Computed values

r2SCAN predicts that Sr3PtCu (P2_1/m) has a Sr 4d contribution to N(EF) in states per eV per Sr atom of 0.58, a Pt 5d contribution to N(EF) in states per eV per Pt atom of 0.11 and a Cu 3d contribution to N(EF) in states per eV per Cu atom of 0.057.
r2SCAN predicts that a largely disordered AlZn/a-ZrO2 stack (remark: a learned potential made the glass) has a work function Φ of the detached electrode of 4.196 eV and an unrelaxed W_sep of 2.234 J/m^2.
r2SCAN gives Hf2Bi (C2/m) a reflectance at 450 nm of 50 %, a reflectance at 550 nm of 54 %, a reflectance at 633 nm of 55 % and a reflectance at 650 nm of 55 %.
HSE06+SOC gives conduction-band electrons in calcite-type scandium borate (R-3c) a highest power factor normalised by the relaxation time at 300 K of 14 ×10¹⁰ W/(m K² s), a highest power factor normalised by the relaxation time at 600 K of 36 ×10¹⁰ W/(m K² s) and a highest power factor normalised by the relaxation time at 900 K of 55 ×10¹⁰ W/(m K² s).
r2SCAN predicts that TaZn2In (P4/mmm) has a reflectance at 450 nm of 49 %, a reflectance at 550 nm of 52 %, a reflectance at 633 nm of 46 % and a reflectance at 650 nm of 45 %.
r2SCAN gives Sc2Zr3H4S2 (I4/mmm) a ΔEf of -1.02 eV atom⁻¹.
SevenNet-l3i5 (machine-learned potential) gives MoIr (P4/mmm) a lowest q = 0 optical phonon frequency ν_opt (minus sign if imaginary) of 84.27 cm⁻¹.
HSE06+SOC predicts that Hg4BeSe5 (I-4) has an intrinsic Seebeck coefficient along the a axis at 300 K of -695 μV K⁻¹, an intrinsic Seebeck coefficient along the a axis at 600 K of -337 μV K⁻¹, an intrinsic Seebeck coefficient along the a axis at 900 K of -221 μV K⁻¹, a c-axis Seebeck coefficient αc (undoped, T = 300 K) of -711 μV K⁻¹, a c-axis Seebeck coefficient αc (undoped, T = 600 K) of -350 μV K⁻¹ and a c-axis Seebeck coefficient αc (undoped, T = 900 K) of -234 μV K⁻¹.
HSE06 gives Cs2GeSe4 (C2/m) a high-frequency dielectric constant of 4.14, an index of refraction of 2.03, a birefringence magnitude of 0.176, a below-gap reflectance of 0.116 and an electronic polarizability of 30.4 Å³ per formula unit.
r2SCAN+rVV10 shifted to the HSE06 gap predicts that C4H6N14Ni (P-1) has a long-wavelength refractive index of 1.83, a high-frequency dielectric constant of 3.34, an optical constant n at 589 nm of 1.87, a Δn (long-wavelength limit) of 0.287, a birefringence value (Δn) at λ = 589 nm of 0.323 and an Abbe number of 28.
r2SCAN gives BaPdAlSi2 (I-4m2) an abs(CQ) for Pd of 45.1 MHz, a maximum palladium nuclear quadrupole resonance (NQR) frequency of 13.5 MHz, an electric field gradient Vzz at Al of -1.35 ×10²¹ V/m², an EFG asymmetry parameter η at the Al site of 0.00, an abs(CQ) for Al of 4.79 MHz and a maximum aluminum nuclear quadrupole resonance (NQR) frequency of 1.44 MHz.
HSE06+SOC gives positive charge carriers (holes) in Sr4Hf3O10 (I4/mmm) a thermopower S with 1e+18 carriers/cm³ at 600 K of 766 μV K⁻¹, a thermopower S with 1e+19 carriers/cm³ at 600 K of 568 μV K⁻¹, a thermopower S with 1e+20 carriers/cm³ at 600 K of 373 μV K⁻¹ and a thermopower S with 1e+21 carriers/cm³ at 600 K of 195 μV K⁻¹.